Simulation summary

Within DFT (r2SCAN), LuAlO3 in #161 is found to have a magnetic moment of 0.00 μB/formula unit.

Within r2SCAN+rVV10, Be(OH)2 in #115 is found to have a net magnetic moment of 0.00 μB per formula unit.

Within optB88-vdW+SOC, Rh3NiGa2 in #164 is found to have a magnetic moment of 1.15 μB/formula unit.

columbite-type NiNb2O6 was studied in HSEsol, where its total spin moment per formula unit equals 2.00 μB.